Simulation summary

## monoclinic HfO₂, Mg-Mg pair (Mg_Hf–Mg_Hf)
r²SCAN results
binding energy Eb for (Mg_Hf–Mg_Hf)′′ from Mg_Hf′′ + Mg_Hf× (positive if bound): 0.64 eV

## wurtzite GaN, C-C pair (C_N–C_N)
HSE results
binding energy Eb for (C_N–C_N)•• from C_N• + C_N• (positive if bound): 2.43 eV
binding energy Eb for (C_N–C_N)′ from C_N′ + C_N× (positive if bound): 0.43 eV
binding energy Eb for (C_N–C_N)′′ from C_N′ + C_N′ (positive if bound): -0.47 eV

## β-Si₃N₄ (space group P6₃/m, hexagonal), vacancy-O pair (V_N–O_N)
HSE results
remark: the host may rearrange around O_N–v_N(-4); O_N–v_N(-4) may not be converged; the host may rearrange around O_N(-3); some electrons of O_N(-3) may be the host's own
binding energy Eb for n-type limit, EF = Ec (positive if bound): -0.08 eV

## alpha-quartz SiO₂ (space group P3₂21, trigonal), K-Hf pair (Kᵢ–Hf_Si)
PBE0 results
binding energy Eb for (Hf_Si–Kᵢ)• from Hf_Si× + Kᵢ• (positive if bound): 0.27 eV

## zircon (ZrSiO₄), N-N pair (N_O–N_O)
HSE results
binding energy Eb for (N_O–N_O)• from N_O× + N_O• (positive if bound): 2.50 eV
binding energy Eb for (N_O–N_O)× from N_O× + N_O× (positive if bound): 1.42 eV
binding energy Eb for (N_O–N_O)′′ from N_O′ + N_O′ (positive if bound): -0.34 eV

## cubic In₂O₃, F-Zn pair (Fᵢ–Zn_In)
r²SCAN results
remark: Zn_In–F_i(+1) can rearrange into a lower defect; Zn_In–F_i can rearrange into a lower defect; the host may rearrange around Zn_In(+1); F_i can rearrange into a lower defect
binding energy Eb for (Zn_In–Fᵢ)• from Zn_In• + Fᵢ× (positive if bound): 0.32 eV

## 4H-SiC (space group P6₃mc, hexagonal), N-H pair (Nᵢ–Hᵢ)
HSE results
remark: N_i can rearrange into a lower defect
binding energy Eb for (Hᵢ–Nᵢ)• from Hᵢ• + Nᵢ× (positive if bound): 2.09 eV
binding energy Eb for (Hᵢ–Nᵢ)× from Hᵢ• + Nᵢ′ (positive if bound): 3.52 eV

## zinc-blende GaAs, In-Ga pair (In_Ga–Ga_As)
HSE results
binding energy Eb for p-type limit, EF = Ev (positive if bound): 0.07 eV
binding energy Eb for EF = Ev + Eg/2 (positive if bound): 0.09 eV
binding energy Eb for n-type limit, EF = Ec (positive if bound): -0.11 eV
binding energy Eb for neutral pair from neutral constituents (positive if bound): 0.16 eV

## ZnGaInO₄ (space group P2/m, monoclinic), Mg-F pair (Mg_Zn–F_O), chemically ordered alloy
r²SCAN results
binding energy Eb for (F_O–Mg_Zn)• from F_O• + Mg_Zn× (positive if bound): 0.07 eV

## HfZrO4 (space group Pc), Al on Zr's site next to Ti on Hf's site, an ordered alloy
HSE results
remark: the host may rearrange around Al_Zr–Ti_Hf(+1)
binding energy Eb for (Al_Zr–Ti_Hf)• from Al_Zr× + Ti_Hf• (positive if bound): 0.22 eV

## hafnon (HfSiO₄), B-B pair (B_Si–B_Si)
HSE results
remark: the host may rearrange around B_Si–B_Si(+1); a lower state of B_Si–B_Si(+1) may be missing
binding energy Eb for (B_Si–B_Si)• from B_Si× + B_Si• (positive if bound): 1.76 eV

## β-Ga2O3 (space group C2/m), C on O's site next to Zr on Ga's site
HSE results
remark: C_O–Zr_Ga(+4) has rearranged away from the named sites; C_O–Zr_Ga(+4) may not be converged
binding energy Eb for (C_O–Zr_Ga)•••• from C_O••• + Zr_Ga• (positive if bound): -1.02 eV

## monoclinic ZrO2 (space group P21/c), F on O's site next to Sr on Zr's site
HSE results
remark: the host may rearrange around F_O–Sr_Zr(+2); the host may rearrange around Sr_Zr(+2)
binding energy Eb for Fermi level at the host's own trapped hole's level (positive if bound): 0.43 eV

## diamond cubic Si (space group Fd3̄m, cubic), S-As pair (S_Si–As_Si)
r²SCAN results
binding energy Eb for (As_Si–S_Si)• from As_Si• + S_Si× (positive if bound): 1.03 eV